compound; case; theory; density of electronic states g(E) within roughly 0.2 eV on either side of the Fermi level [states/eV per atom]; electron spin polarization in an energy window around EF [%]; max. atomic spin moment ms [μB]
K2NiF4-type Sr2CrO4; (001) surface plane, 6.3 Å slab; PBEsol; 0.423; 92.26; 1.486